Calculated properties

compound & theory & remark & result \\
\hline
TaSi2(10-11) (P6_422) contact on GaN(110) (F-43m) & r2SCAN+rVV10 with HSE06 band edges & this method failed a lab check: a barrier's change between two metals on one substrate & ΦBn 1.05 eV; ΦBp 1.95 eV \\
Ni3Sn4(100) (C2/m) contact on AgTcO4(101) (I4_1/a) & r2SCAN+rVV10 with HSE06 band edges & this method failed a lab check: a barrier's change between two metals on one substrate & ΦBn 0.29 eV; ΦBp 2.23 eV \\
I4/mcm Mo2B(101) on P42/mbc PdSe(110) & r2SCAN+rVV10 with HSE06 band edges & this method failed a lab check: a barrier's change between two metals on one substrate & ΦBn 0.174 eV; ΦBp 0.735 eV \\
W2B on AlGaSb2(001) & r2SCAN with HSE06 band edges & this method failed its lab check & ΦBn 0.48 eV; ΦBp 0.37 eV \\
Ni3Sn4 on 4H-SiC(0001) & r2SCAN with HSE06 band edges & this method failed its lab check & ΦBn 1.46 eV; ΦBp 1.68 eV \\
a-AlO1.29N0.14 deposited on InGaAs2 & r2SCAN with hybrid band edges & a learned potential made the glass; this method failed its lab check & electron barrier height 2.822 eV; hole barrier height 3.137 eV \\
NbN(100) (Fm-3m) contact on PbCl2(100) (Pnma) & r2SCAN+rVV10 with HSE06 band edges & this method failed a lab check: a barrier's change between two metals on one substrate & ΦBn 1.27 eV; ΦBp 2.98 eV \\
HfIr3 on Ge(111) & r2SCAN with HSE06 band edges & this method failed its lab check & ΦBn 0.70 eV; ΦBp -0.04 eV \\
ScSn2/ZnSe(001) Schottky junction & r2SCAN with HSE06 band edges & this method failed its lab check & ΦBn 0.64 eV; ΦBp 1.65 eV \\
VPd2/6H-SiC(0001) Schottky junction & r2SCAN with HSE06 band edges & this method failed its lab check & ΦBn 1.12 eV; ΦBp 1.79 eV \\
Ti/AlGaN2(0001) Schottky junction & r2SCAN with HSE06 band edges & this method failed its lab check & ΦBn 1.08 eV; ΦBp 3.10 eV \\
Pm-3m PdCu3(110) on Fm-3m CdF2(110) & r2SCAN+rVV10 with HSE06 band edges & this method failed a lab check: a barrier's change between two metals on one substrate & ΦBn 0.63 eV; ΦBp 4.59 eV \\
ScZn12/α-Ga2O3(0001) Schottky junction & r2SCAN with HSE06 band edges & this method failed its lab check & ΦBn 0.35 eV; ΦBp 4.28 eV \\
SrSn2As2(0001) (R-3m) contact on ZnS(110) (F-43m) & r2SCAN+rVV10 with HSE06 band edges & this method failed a lab check: a barrier's change between two metals on one substrate & ΦBn 1.26 eV; ΦBp 2.14 eV \\
Ir2Si(100) (Pnma) contact on Si3N4(10-10) (P6_3/m) & r2SCAN+rVV10 with HSE06 band edges & this method failed a lab check: a barrier's change between two metals on one substrate & ΦBn 4.05 eV; ΦBp 1.74 eV \\
PtSi on Si(001), with segregated Te & r2SCAN with HSE06 band edges & this method failed its lab check & ΦBn 0.44 eV; ΦBp 0.68 eV \\